First-principles data

At the PET-OMat-S (machine-learned potential) level, beta-ZrSi (+2.4% uniaxial strain parallel to [010]) shows a lowest optical phonon at the zone centre (negative if imaginary) of 147.4 cm⁻¹.
According to r2SCAN shifted to the HSE06 gap, BaMgSiS4 (P2_1/m) has an onset of direct absorption at 1 per μm of 4.16 eV, a calculated onset above band gap of 0.63 eV, an onset of direct absorption at 10 per μm of 4.76 eV, a direct absorption at 589 nm of 0.00 per μm and an efficiency of an ideal solar cell 0.5 μm thick by direct absorption of 0.2 %.
According to r2SCAN+rVV10 shifted to the HSE06 gap, Rb2AgBaCl5 (Cmc21) has a refractive index at 589 nm (along a) of 1.72, a refractive index at 589 nm (along b) of 1.70 and a refractive index at 589 nm (along c) of 1.70.
At the DFT-HSE06 level, barite-type TlO4Cl shows a calculated band gap of 6.27 eV.
At the DFT-r2SCAN level, Y4AlSb (F-43m) shows a mean Bader basin volume (Y) of 22.8 Å³, a mean Bader basin volume (Al) of 38.3 Å³ and a mean Bader basin volume (Sb) of 40.8 Å³.
At the r2SCAN+rVV10 level, RbSrYCl6 (P-31c) shows a mean Bader charge (Rb) of 0.88 e, a mean Bader charge (Sr) of 1.63 e, a mean Bader charge (Y) of 2.19 e and a mean Bader charge (Cl) of -0.78 e.
At the DFT-PBEsol level, AgCuAl (P-3m1) shows a Drude plasma energy (mean over directions) of 7.990 eV, a Drude plasma energy (in the basal plane) of 8.241 eV, a Drude plasma energy (along c) of 7.460 eV, a resistivity times mean free path, ρλ (mean over directions) of 9.661 10⁻¹⁶ Ω m², a resistivity times mean free path, ρλ (in the basal plane) of 9.088 10⁻¹⁶ Ω m² and a resistivity times mean free path, ρλ (along c) of 11.05 10⁻¹⁶ Ω m².
According to DFT-r2SCAN, CaRu2Sn2B (P4/mmm) has an electrons per atom (filled shells, Ru 4d) of 7.5, a band centre from the Fermi level (filled shells, Ru 4d) of -3.01 eV, an electrons per atom (filled shells, Sn 5s) of 1.4, a band centre from the Fermi level (filled shells, Sn 5s) of -8.48 eV, an electrons per atom (filled shells, Sn 5p) of 2.9 and a band centre from the Fermi level (filled shells, Sn 5p) of -3.59 eV.
According to r2SCAN with spin–orbit coupling, Mn2CoPd (P4/mmm) has a spin magnetisation of 2.01 T.
At the DFT-r2SCAN level, K3GeO3(NH2) (P-1) shows a formation energy of -1.36 eV per atom.
At the r2SCAN+rVV10 level, the 121Sb Mössbauer spectrum of NiSbO2Cl (P2_1/m) shows an isomer shift against InSb (Sb) of -5.72 mm/s, a quadrupole coupling (Sb) of 13.86 mm/s, a field gradient Vzz (Sb) of -31.6 ×10²¹ V/m² and a field gradient's asymmetry (Sb) of 0.31.
According to DFT-r2SCAN, the (0001) surface of MgIr3Si7 (R-3c) (ending in Mg over 3 Si) has a work function of 4.12 eV.
According to DFT-r2SCAN, ScPt2Ge (P6_3/mmc) has an absorption of a small sphere in water (400 to 700 nm) of 14 μm²/μm³ and an absorption of a small sphere in water (700 to 1350 nm) of 5.7 μm²/μm³.
According to SevenNet-0 (machine-learned potential), Ca2CdAsSb (Cmc2_1) has a bulk modulus of 35 GPa.
According to DFT-r2SCAN, MgRh4Ir (C2/m) has a mean Bader charge (Mg) of 1.59 e, a mean Bader charge (Rh) of -0.35 e and a mean Bader charge (Ir) of -0.17 e.
At the DFT-r2SCAN level, Gd6MoO12 (R-3) (at T = 300 K) shows a frequency below which heat is carried (50%) of 45 cm-1 and a frequency below which heat is carried (90%) of 139 cm-1.